Task: estimate the DFT (r2SCAN) result for LaAuGe [P63mc] (-0.75% biaxial strain in the (0001) plane).
Answer: strain along the (0001) plane normal 1.107 %

Q: What does PBE+D3(BJ) give for Mo1 S1 Se3 W1 [P3m1] (-2.25% isotropic strain within the (0001) plane)?
A: The strain along the (0001) plane normal is 0.879 %.

Task: estimate the DFT (PBEsol) result for InAlN2 [R3m] (+0.5% biaxial strain in the (0001) plane).
Answer: strain along the (0001) plane normal -0.258 %